Simulation summary

When LiZn3 (space group Cmcm) is calculated with PET-OMat, quasi-harmonic to first order, at constant pressure (on a structure that the potential relaxed and DFT didn't), the molar heat capacity Cp at room temperature using a machine-learning force field is 98.4 J/(mol K).
When Y2Yb2Sb3 (space group I2_13) is calculated with a learned potential, quasi-harmonic to first order, at constant pressure, on a structure that the potential relaxed and DFT didn't, the molar heat capacity Cp at room temperature using a machine-learning force field is 173.6 J/(mol K).
When CaEr2Hg6 (space group P6/mmm) is calculated with a learned potential, quasi-harmonic to first order, at constant pressure, on a structure that the potential relaxed and DFT didn't, the molar heat capacity Cp at room temperature using a machine-learning force field is 231.3 J/(mol K).
When SrSiF6 (strontium hexafluorosilicate) (space group R-3m) is calculated with PET-OMAD, quasi-harmonic to first order, at constant pressure (on a structure that the potential relaxed and DFT didn't), the molar heat capacity Cp at room temperature using a machine-learning force field is 161.6 J/(mol K).
We ran PET-OMAD, quasi-harmonic to first order, at constant pressure (on a structure that the potential relaxed and DFT didn't) on indium vanadate-III (InVO4) and found that its molar heat capacity Cp at room temperature using a machine-learning force field is 112.2 J/(mol K).
When Pd2TbAsP (space group I4mm) is calculated with a learned potential, quasi-harmonic to first order, at constant pressure, on a structure that the potential relaxed and DFT didn't, the molar heat capacity Cp at room temperature using a machine-learning force field is 122.0 J/(mol K).
When RhPSe (space group P2_13) is calculated with a learned potential, quasi-harmonic to first order, at constant pressure, on a structure that the potential relaxed and DFT didn't, the molar heat capacity Cp at room temperature using a machine-learning force field is 65.4 J/(mol K).
When Sn4Nb2Zr3 (space group P6_3/mcm) is calculated with a learned potential, quasi-harmonic to first order, at constant pressure, on a structure that the potential relaxed and DFT didn't, the molar heat capacity Cp at room temperature using a machine-learning force field is 216.9 J/(mol K).
In experiments on La2(SO4)3 (C2/c), the heat capacity is 66.9 cal/(mol K) (273 to 373 K). We ran PET-MAD, quasi-harmonic to first order, at constant pressure (on a structure that the potential relaxed and DFT didn't) on La2(SO4)3 (lanthanum sulfate) (space group C222) and found that its molar heat capacity Cp at room temperature using a machine-learning force field is 284 J/(mol K).
When Li4WO5 (space group P-1) is calculated with a learned potential, quasi-harmonic to first order, at constant pressure, on a structure that the potential relaxed and DFT didn't, the molar heat capacity Cp at room temperature using a machine-learning force field is 193 J/(mol K).
We ran PET-OMAD, quasi-harmonic to first order, at constant pressure (on a structure that the potential relaxed and DFT didn't) on RuTiB (space group P-62m) and found that its molar heat capacity Cp at room temperature using a machine-learning force field is 62.1 J/(mol K).
When L12 Al3Mg is calculated with PET-OMat, quasi-harmonic to first order, at constant pressure (on a structure that the potential relaxed and DFT didn't), the molar heat capacity Cp at room temperature using a machine-learning force field is 97.2 J/(mol K).
When La5Ni2Ru3 (space group I213) is calculated with a learned potential, quasi-harmonic to first order, at constant pressure, on a structure that the potential relaxed and DFT didn't, the molar heat capacity Cp at room temperature using a machine-learning force field is 247 J/(mol K).
We ran PET-OMAD, quasi-harmonic to first order, at constant pressure (on a structure that the potential relaxed and DFT didn't) on AlAuZr (space group F-43m) and found that its molar heat capacity Cp at room temperature using a machine-learning force field is 70.2 J/(mol K).
When In2CuLiS4 (space group I-4) is calculated with PET-OMAD, quasi-harmonic to first order, at constant pressure (on a structure that the potential relaxed and DFT didn't), the molar heat capacity Cp at room temperature using a machine-learning force field is 180.8 J/(mol K).
We ran PET-OMAD, quasi-harmonic to first order, at constant pressure (on a structure that the potential relaxed and DFT didn't) on Ti3MgON3 (space group P4/mmm) and found that its molar heat capacity Cp at room temperature using a machine-learning force field is 148.8 J/(mol K).
When LiTcO4 (lithium pertechnetate) (space group Fd-3m) is calculated with a learned potential, quasi-harmonic to first order, at constant pressure, on a structure that the potential relaxed and DFT didn't, the molar heat capacity Cp at room temperature using a machine-learning force field is 112.2 J/(mol K).
When NbBO4 (space group I41/amd) is calculated with PET-MAD, quasi-harmonic to first order, at constant pressure (on a structure that the potential relaxed and DFT didn't), the molar heat capacity Cp at room temperature using a machine-learning force field is 92.4 J/(mol K).
When Ca3Zn6Ga5 (space group Immm) is calculated with a learned potential, quasi-harmonic to first order, at constant pressure, on a structure that the potential relaxed and DFT didn't, the molar heat capacity Cp at room temperature using a machine-learning force field is 347 J/(mol K).
When InNi2Lu (space group Fm-3m) is calculated with a learned potential, quasi-harmonic to first order, at constant pressure, on a structure that the potential relaxed and DFT didn't, the molar heat capacity Cp at room temperature using a machine-learning force field is 98.8 J/(mol K).
When Cs2AsF5 (space group I4mm) is calculated with a learned potential, quasi-harmonic to first order, at constant pressure, on a structure that the potential relaxed and DFT didn't, the molar heat capacity Cp at room temperature using a machine-learning force field is 192.8 J/(mol K).
We ran a learned potential, quasi-harmonic to first order, at constant pressure, on a structure that the potential relaxed and DFT didn't on Cu3Ge4As7 (space group R3) and found that its molar heat capacity Cp at room temperature using a machine-learning force field is 329 J/(mol K).
We ran a learned potential, quasi-harmonic to first order, at constant pressure, on a structure that the potential relaxed and DFT didn't on TbNi2P2 (space group I4/mmm) and found that its molar heat capacity Cp at room temperature using a machine-learning force field is 115.0 J/(mol K).
We ran a learned potential, quasi-harmonic to first order, at constant pressure, on a structure that the potential relaxed and DFT didn't on SnRuMg (space group P4/nmm) and found that its molar heat capacity Cp at room temperature using a machine-learning force field is 71.1 J/(mol K).